Formula	Space group	System	Method	Remark	Result	measured
AlMg₂SbN₄	Pmn2₁, orthorhombic	-	DFT-PBEsol	-	calculated Eg 1.64 eV	-
CTi2	P-3m1	-	r2SCAN+rVV10	-	electronic density of states near the Fermi level (within about 0.2 eV) 0.709 states/eV per atom; mean Fermi speed 2.720 10⁵ m/s	-
H₄Hg₂N₂BrCl	Pmm2, orthorhombic	+1.2% biaxial strain in the (001) plane	PET-OMAD-S (machine-learned potential)	-	volume 15.6 A^3/atom	-
Pb₂Cu₂ScCa	P-3m1, trigonal	-	DFT (LDA)	-	electronic density of states near the Fermi level (within about 0.2 eV) 0.461 states/eV per atom	-
Au₂Ni₅Sb	I4/mmm, tetragonal	-	PBEsol+DMFT	-	max. long-lived d moment (PM state) 0.202 μ_B; largest instantaneous d-shell magnetic moment 0.997 μ_B; quasiparticle mass enhancement factor m*/mb 1.650	-
Al₂SSe₂	Cc, monoclinic	-0.5% uniaxial strain along [001]	DFT-PBEsol	doubtful	harmonic average of the effective mass of holes over crystal directions 0.734 m_0	-
Ni3AlO6	P-3m1	-	r2SCAN+U	-	crystal density 5.02 g/cm^3	-
Ga₂CuRh₄Co	P4/mmm, tetragonal	-	r2SCAN with spin–orbit coupling	-	orbital magnetic moment of cobalt with spins along c 0.086 μ_B; orbital magnetic moment of copper with spins along c -0.004 μ_B; μ_orb of Co (spins ∥ a) 0.085 μ_B; μ_orb of Cu (spins ∥ a) 0.001 μ_B	-
a-B₂₂Fe₇₀Nb₈	-	-	DFT-r2SCAN	a learned potential made the glass	mass per unit volume 7.434 g/cm^3; formation energy 0.009 eV/atom	-
CuGdS₂	P2₁/c, monoclinic	-	DFT-r2SCAN	-	ΘCW -5.5 K	-
rock-salt TaC	-	+0.75% shear strain between [001] and [110]	DFT-r2SCAN	doubtful	electron-phonon interaction constant lambda 0.982; electron MFP at 300 K 3.611 nm	unstrained TaC (Fm-3m): electron–phonon coupling constant = 0.62
AgMg2InS4	Cm	-	ensemble Monte Carlo (on r2SCAN's valleys corrected by HSE06)	-	electron drift velocity reduction from E_peak to 2E_peak 25 %; maximum of the electron velocity–field curve 1.82 10⁷ cm/s; field strength at which the electron drift velocity rises to 90% of its maximum 75 kV/cm; electron drift mobility in the field direction from Monte Carlo simulation 350 cm² V⁻¹ s⁻¹; electron peak-velocity field 110 kV/cm; electron ⟨E⟩ at 100 kV/cm 0.269 eV	-
Sr2Mn2P2N	C2/m	-	DFT-r2SCAN	metallic, and in good metals electrons carry most of the heat	bulk-to-shear modulus ratio 1.45; longitudinal speed of sound 5.22 km s⁻¹; shear sound velocity 3.13 km s⁻¹; average sound velocity 3.46 km s⁻¹; T_Debye 385 K; minimum lattice contribution to the thermal conductivity 0.89 W m-1 K-1	-
Co₂NbMg(110) slab	P4/mmm, tetragonal	6.4 Å film	SevenNet-l3i5 (machine-learned potential)	-	surface energy per unit area 1.35 J/m^2	-
K3Ac3ZrS8	R-3m	-	r2SCAN+rVV10	-	mh (∥ ab) 2.5 m_0; mh* along c 4.8 m_0	-
Ba3ScRuO6	R-3c	-	DFT-HSE06	with a line 84% as strong at 287 cm⁻¹	HSE06 frequency of the most intense IR mode 516 cm-1	-